antiferrodistortive SrTiO₃ was studied in PBEsol, where its cell volume equals 235.4 Å³, its number of atoms in the cell equals 20 and its volume per atom equals 11.77 Å³.

Within PET-OMat-S (machine-learned potential), Pb2HgSeTe2 in I4/mmm is found to have a cell volume (12 atoms) of 392.8 Å³.

Within r2SCAN+rVV10, Mg2HgZnPo4 in I-4 is found to have a cell volume of 566.4 Å³ and a number of atoms in the cell of 16.

ilmenite-type MnGeO3 in R-3 was studied in PET-OMat-S (machine-learned potential), where its cell volume (hexagonal axes, Z = 6) equals 328.2 Å³ and its volume per atom equals 10.94 Å³.

Within SG4, PtGe₂ in Pnnm, orthorhombic is found to have a cell volume of 103.7 Å³ and a number of atoms in the cell of 6.

GeBr2 in P-3m1 was studied in rev-vdW-DF2, where its cell volume equals 88.24 Å³ and its number of formula units Z equals 1.

Within HSE06, MnFeRhGe in F-43m (remark: doubtful) is found to have a cell volume of 217.5 Å³ and a number of atoms in the cell of 16.

Fe₃IrN in Pm3̄m, cubic was studied in PET-OMat-S (machine-learned potential), where its cell volume (Z = 1) equals 56.87 Å³.

Within CHGNet 0.3.0+D3(BJ) (machine-learned potential), cubic perovskite CsCdF3 in Pm-3m is found to have a cell volume of 92.70 Å³, a number of formula units Z of 1 and a volume per atom of 18.54 Å³.

Within r2SCAN+rVV10, NaGeSbTe₃ in P3m1, trigonal is found to have a cell volume (Z = 1) of 177.7 Å³.

Within PBEsol, CaV₂O₆ in P3̄1m, trigonal is found to have a cell volume of 104.6 Å³ and a number of formula units Z of 1.

Sr2Mg2Rh in P21/m was studied in PBEsol, where its cell volume equals 301.9 Å³ and its number of atoms in the cell equals 10.

MgSc₂In in P4/mmm, tetragonal was studied in LAK, where its cell volume equals 92.66 Å³, its number of formula units Z equals 1 and its volume per atom equals 23.17 Å³.

HfRh2Zn in Fm-3m was studied in r²SCAN, where its cell volume equals 241.5 Å³, its number of atoms in the cell equals 16 and its volume per atom equals 15.09 Å³.

Within LDA, MgHgAsBr in P3m1, trigonal is found to have a cell volume (4 atoms) of 117.1 Å³.

Within r²SCAN, SnSi₃ in P2₁/c, monoclinic is found to have a cell volume (64 atoms) of 1544 Å³ and a volume per atom of 24.13 Å³.

InGaS₃ in R3m, rhombohedral was studied in r2SCAN+rVV10, where its cell volume (hexagonal axes) equals 330.3 Å³ and its number of atoms in the cell equals 15.

PtSeO₄ in Cmcm, orthorhombic was studied in HISS, where its cell volume (Z = 4) equals 278.9 Å³.

YSc2InN4 in C2/m was studied in PBE, where its cell volume (16 atoms) equals 202.9 Å³.

Cu₈Al₇RhO₁₆ in R3̄m, rhombohedral was studied in B3LYP, where its cell volume (hexagonal axes, Z = 3) equals 1003 Å³.

Ca₂AsP₇ in P1, triclinic was studied in r²SCAN, where its cell volume equals 236.4 Å³ and its number of formula units Z equals 1.

Within r2SCAN+rVV10, PdGeSb in Pbca, orthorhombic is found to have a cell volume of 481.9 Å³ and a number of atoms in the cell of 24.

4H-Ag in P6₃/mmc, hexagonal was studied in GFN1-xTB (tight binding), where its cell volume equals 75.69 Å³ and its number of atoms in the cell equals 4.

Within PBEsol, ScMoFeRu₃Ga₂ in Cmme, orthorhombic is found to have a cell volume of 443.5 Å³ and a number of formula units Z of 4.